DFT results

At the DFT (r2SCAN) level, Hg₅ZnSe₃Te₃ in Cm shows a volume of the conventional unit cell of 752.8 Å³ and a number of atoms in the cell of 24.
At the MACE-MPA-0+D3(BJ) (machine-learned potential) level, As₂Se₃ in P-3m1 shows a volume of the conventional unit cell of 115.3 Å³ and a number of atoms in the cell of 5.
At the r2SCAN+rVV10 level, BiSCl in Pnma shows a volume of the conventional unit cell of 320.5 Å³ and a number of formula units Z of 4.
According to DFT-PBE, thenardite (Na₂SO₄) in Fddd has a volume of the conventional unit cell of 740.9 Å³, a number of atoms in the cell of 56 and a volume per atom of 13.23 Å³.
According to DFT (r2SCAN), NaLiH₂S₂ in Pm has a volume of the conventional unit cell of 101.2 Å³ and a number of formula units Z of 1.
At the DFT (r2SCAN) level, Cs₂PoI₆ in Fm-3m shows a volume of the conventional unit cell (36 atoms) of 1728 Å³.
At the DFT-PBE level, SiGe₉ in Cm shows a volume of the conventional unit cell of 471.3 Å³, a number of atoms in the cell of 20 and a volume per atom of 23.56 Å³.
According to DFT (r2SCAN), CaGaSiH in P4/nmm has a volume of the conventional unit cell of 135.1 Å³ and a number of formula units Z of 2.
According to DFT (LDA), Sc₂InN₃ in Immm has a volume of the conventional unit cell (12 atoms) of 137.1 Å³.
At the vdW-DF2 level, Bi₂O₂Se in I4/mmm shows a volume of the conventional unit cell of 208.6 Å³ and a number of atoms in the cell of 10.
According to SCAN, ZrSeS in P3m1 has a volume of the conventional unit cell (Z = 1) of 75.06 Å³.
According to SCAN, Be3N2 in P63/mmc has a volume of the conventional unit cell of 67.56 Å³ and a number of formula units Z of 2.
At the BLYP+D3 level, In4GaP3Sb2 in R3m shows a volume of the conventional unit cell (hexagonal axes) of 897.1 Å³, a number of formula units Z of 3 and a volume per atom of 29.90 Å³.
According to WC, ZrTiSi₂ in Pmmm has a volume of the conventional unit cell of 64.14 Å³ and a number of formula units Z of 1.
At the MACE-MPA-0 (machine-learned potential) level, Ti₃Ni₅ in Cmmm (remark: doubtful: it relaxed to a cell whose proportions differ from the given one's by over 8%) shows a volume of the conventional unit cell of 203.0 Å³ and a number of atoms in the cell of 16.
At the PET-OMAD-S (machine-learned potential) level, BeRuTi₂ in P4/mmm shows a volume of the conventional unit cell of 54.03 Å³ and a number of atoms in the cell of 4.